Simulation summary

According to DFT-r2SCAN, NaIn2BiI6 [R3, No. 146] has a lowest optical phonon at the zone centre (negative if imaginary) of 28.52 cm⁻¹. At the DFT-r2SCAN level, NbPd12Ga3 [P4/mmm, No. 123] shows a resistivity times mean free path along worst axis of 26.2 ×10⁻¹⁶ Ω m². According to DFT-r2SCAN, a Mg3Au electrode on Al2O3 (remark: a learned potential made the glass) has a work function of the parted electrode of 3.46 eV. According to DFT-r2SCAN, YVB4 [P6/mmm, No. 191] has a plasma frequency of 3.99 eV, a rms Fermi velocity of 5.34 ×10⁵ m/s, a resistivity times mean free path of 17.4 ×10⁻¹⁶ Ω m², a lowest plasma frequency of 2.89 eV, a highest plasma frequency of 4.44 eV and a resistivity times mean free path along best axis of 14.0 ×10⁻¹⁶ Ω m². At the DFT-r2SCAN level, La4Si2O7S3 [I41/amd, No. 141] (at 600 kelvin) shows a cubic forces at classical thermal displacements percent of harmonic of 20, a four phonon percent of heat carrying phonons scattering of 30 and a tunnelling percent of conductivity of 49. According to DFT-r2SCAN, CaSiP2 [P41212] (at 600 K) has a lattice thermal conductivity within one 100 nm grain (a) of 1.2 W/(m K), a lattice thermal conductivity within one 100 nm grain (b) of 1.2 W/(m K) and a lattice thermal conductivity within one 100 nm grain (c) of 0.91 W/(m K). According to DFT-r2SCAN, half-Heusler HfRuSb has a bulk modulus of 154 GPa. At the DFT-r2SCAN level, Zr2MnFe3 [R-3m, No. 166] shows a log moment slope with log volume of 1.17 and a hydrostatic bulk modulus of 134 GPa. At the r2SCAN+rVV10 level, C13H8ClNO4 [Cc, No. 9] shows a nearest neighbours (C–H) of 1.08 Å, a nearest neighbours (C–O) of 1.21 Å, a nearest neighbours (O–N) of 1.22 Å, a nearest neighbours (C–C) of 1.38 Å and a nearest neighbours (C–Cl) of 1.73 Å. According to DFT-r2SCAN, Sn3PbO6 [R3] has a volume of 18.4 Å³/atom. At the r2SCAN with HSE06 band edges level, Co at the Zn position in ZnInGaO4 [R3m, No. 160] shows a zero phonon line (hole capture at charge 0) of 1.98 eV, a relaxation energy (hole capture at charge 0) of 0.75 eV, a mean phonon energy (hole capture at charge 0) of 61 meV, a lower bound on the Huang Rhys factor (hole capture at charge 0) of 12.2, a classical barrier to nonradiative capture (hole capture at charge 0) of 0.51 eV and an emission peak if radiative (hole capture at charge 0) of 1.23 eV. At the r2SCAN with HSE06 band edges level, Zr on Sc's site in Sc11Nb3O24 [P1] (site 1a at 0.18 0.36 0.88) shows a zero phonon line (hole capture at charge 0) of 3.94 eV, a relaxation energy (hole capture at charge 0) of 0.84 eV, a mean phonon energy (hole capture at charge 0) of 80 meV, a lower bound on the Huang Rhys factor (hole capture at charge 0) of 10.5, a classical barrier to nonradiative capture (hole capture at charge 0) of 2.88 eV and an emission peak if radiative (hole capture at charge 0) of 3.10 eV. According to r2SCAN+U, CrTi5(PO4)6 [P1, No. 1] has a mean Bader charge (Cr) of 2.01 e, a mean Bader charge (Ti) of 2.15 e, a mean Bader charge (P) of 3.91 e and a mean Bader charge (O) of -1.51 e. According to HSE12s, SnGe2 [Pnnm, No. 58] (remark: without LO-TO splitting) has a highest zone-center phonon frequency of 249 cm-1. According to r2SCAN+rVV10, Li2Si3O7 [Pbcm] (+1.6% uniaxial strain along [100], other dimensions held) has a mean electron effective mass of 0.55 m_e. According to SevenNet-0 (machine-learned potential), Zr2FeCoNi2GaAl [Pmm2, No. 25] has a shear modulus (Hill average) of 26.08 GPa, a Young's modulus (Hill average) of 74.03 GPa, a Poisson's ratio (Hill average) of 0.419, a longitudinal speed of sound in a polycrystal of 4.996 km/s, a transverse speed of sound in a polycrystal of 1.863 km/s and an elastic Debye temperature of 260.5 K.